{"compound": "tetragonal Hg4SSe2Te", "space_group": "I-42m, tetragonal", "method": "r2SCAN", "conventional cell volume [Å³]": 481.9, "number of formula units Z": 2}
{"compound": "tetragonal CsKCa2Sb2", "space_group": "P4mm, tetragonal", "method": "r2SCAN", "volume of the unit cell [Å³]": 250.8, "number of formula units Z": 1}
{"compound": "tetragonal BaPt2Cd4", "space_group": "P42/mnm, tetragonal", "method": "PBE", "cell volume (Z = 2) [Å³]": 327.3}
{"compound": "monoclinic Ni3Cl5Br", "space_group": "Cm, monoclinic", "method": "rev-vdW-DF2", "volume of the conventional unit cell (Z = 2) [Å³]": 362.5, "volume per atom [Å³]": 20.14}
{"compound": "MgAl2As2", "space_group": "P63/mmc", "method": "r2SCAN", "unit cell volume (Z = 2) [Å³]": 213.6, "volume per atom [Å³]": 21.36}
{"compound": "orthorhombic LiSnI3", "space_group": "Cmc21, orthorhombic", "method": "HSE06+D3", "unit-cell volume (20 atoms) [Å³]": 683.2, "volume per atom [Å³]": 34.16}
{"compound": "monoclinic In4N2PSb", "space_group": "Cm, monoclinic", "method": "r2SCAN", "cell volume (Z = 2) [Å³]": 353.3, "volume per atom [Å³]": 22.08}
{"compound": "cubic Nb3S", "space_group": "Pm-3n, cubic", "method": "PET-OMAD-S (machine-learned potential)", "volume of the unit cell [Å³]": 125.8, "number of atoms in the cell": 8, "volume per atom [Å³]": 15.73}
{"compound": "monoclinic Au5Ag", "space_group": "P2/m, monoclinic", "method": "PBE", "unit cell volume [Å³]": 107.5, "number of atoms in the cell": 6}
{"compound": "CaAgSb2", "space_group": "P4/nmm", "method": "r²SCAN+rVV10", "volume of the unit cell [Å³]": 200.6, "number of formula units Z": 2, "volume per atom [Å³]": 25.08}
{"compound": "cubic perovskite SrNbO3", "method": "optB88-vdW", "cell volume (Z = 1) [Å³]": 67.38}
{"compound": "Li2Mg", "space_group": "C2/m", "method": "r²SCAN+rVV10", "volume of the conventional unit cell [Å³]": 245.6, "number of atoms in the cell": 12, "volume per atom [Å³]": 20.47}